CsCuSiTe$_{3}$ in C222$_{1}$, #20 by r2SCAN+rVV10 => unit cell volume (Z = 4) 807.1 Å³
Ti$_{8}$Mn$_{3}$Ag in P4/mmm, #123 by GGA-PBEsol => unit cell volume (Z = 1) 175.7 Å³